Computed values

TiNi₂Al (No. 123)
functional: LDA
volume of the unit cell (4 atoms): 48.88 Å³

W3VS5Se3 (P3m1)
functional: rev-vdW-DF2
cell volume (12 atoms): 225.0 Å³

LaCuAs (P63/mmc)
functional: r2SCAN
volume of the conventional unit cell: 128.9 Å³
number of atoms in the cell: 6

Ni₂CuZn₃ (No. 123)
functional: MACE-MPA-0 (machine-learned potential)
volume of the unit cell: 74.31 Å³
number of formula units Z: 1

monoclinic Ga₂Se₃
functional: PET-OMat-S+D3(BJ) (machine-learned potential)
conventional cell volume (20 atoms): 490.5 Å³
volume per atom: 24.52 Å³

Ba₃Lu₂O₇ (No. 139)
functional: PET-MAD-S 1.6 (machine-learned potential)
conventional cell volume: 399.7 Å³
number of formula units Z: 2
volume per atom: 16.65 Å³

Ni₂AuSn (No. 225)
functional: PBEsol
volume of the unit cell: 227.4 Å³
number of formula units Z: 4

B16Se15S (Cm)
functional: r2SCAN+D4
cell volume (64 atoms): 1035 Å³
volume per atom: 16.17 Å³